DFT results

AlBN2 (R3m, No. 160) | DFT-PBEsol | Debye temperature derived from elastic moduli: 1070 K
GaAlPSb (P3m1) | DFT-PBEsol | Debye temperature derived from elastic moduli: 335.6 K
Ti2RuAl (P4/mmm) | DFT-PBEsol | Debye temperature derived from elastic moduli: 395.6 K
HgZn2SSe2 (I-4m2, No. 119) | DFT-PBEsol | Debye temperature derived from elastic moduli: 227.6 K